First-principles data

Mg2SbN3 in C2/m
functional: r2SCAN
crystallographic density D_x: 5.49 g/cm^3
decomposition energy ΔE_d (compound minus competing phases): -17 meV per atom
cohesive energy (E_coh): 3.92 eV/atom

LaTe2S in Cmcm, orthorhombic
functional: PBEsol
crystallographic density D_x: 6.35 g/cm^3
density of states at the Fermi level: 0.16 per eV per atom

NbFeCd2O6 in R3, rhombohedral
functional: r2SCAN+U
crystallographic density D_x: 6.63 g/cm^3
decomposition energy ΔE_d (compound minus competing phases): 26 meV per atom

delta-yttrium dihydride in Fm-3m, cubic
functional: r2SCAN
crystallographic density D_x: 4.29 g/cm^3
decomposition energy ΔE_d (compound minus competing phases): -27 meV per atom
cohesive energy (E_coh): 3.73 eV/atom
density of states at the Fermi level: 0.22 per eV per atom
experiment: density 4.237 g/cm³